DFT results

Q: What does CHGNet 0.3.0 (machine-learned potential) give for rhombohedral BiAlO3 [R3c, no. 161]?
A: The conventional cell volume (hexagonal axes, 30 atoms) is 341.0 Å³ and the volume per atom is 11.37 Å³.

Task: estimate the GFN1-xTB (tight binding) result for CoSi (cobalt monosilicide) [Fm-3m, no. 225].
Answer: unit cell volume (8 atoms) 104.4 Å³ and volume per atom 13.04 Å³

Task: estimate the DFT-r2SCAN result for BeZn4S3Te2 [R3m].
Answer: cell volume (hexagonal axes) 660.8 Å³ and number of atoms in the cell 30

Q: What does DFT-PBE give for Ba2TiSi2O8 [P4bm]?
A: The unit-cell volume (Z = 2) is 395.0 Å³.

Q: What does DFT-r2SCAN give for MgCe2Ni2 [P4/mbm, no. 127]?
A: The unit cell volume is 202.4 Å³ and the number of formula units Z is 2.

Task: estimate the PET-OMat-S (machine-learned potential) result for Ir7Mn2 [P-31m, no. 162] (remark: not the ground state).
Answer: unit-cell volume (9 atoms) 127.1 Å³ and volume per atom 14.13 Å³

Task: estimate the DFT-r2SCAN result for TiIr3Al2 [P4/mmm, no. 123].
Answer: unit cell volume (Z = 1) 83.52 Å³

Q: What does DFT-r2SCAN give for NaAlAsH [P6_3mc, no. 186]?
A: The volume of the unit cell is 148.7 Å³ and the number of atoms in the cell is 8.